Calculated properties

Compound & Space group & System & Method & Calculated E$_{gap}$ [eV] \\
\hline
Co$_3$CuAl$_2$ & P3m1, trigonal & under 4.5 GPa pressure & DFT-LDA & 0.0 \\
Sr$_2$PdAl & R3m, rhombohedral & - & HSE06 hybrid DFT & 0.0 \\